Simulation summary

We ran MACE-MPA-0 (machine-learned potential) on YSc4N5 [R-3m] and found that its unit cell volume (hexagonal axes) is 365.6 Å³ and its number of atoms in the cell is 30.
When Mg3CdS3Se [Amm2] is calculated with GGA-PBE, the unit cell volume (16 atoms) is 395.2 Å³ and the volume per atom is 24.70 Å³.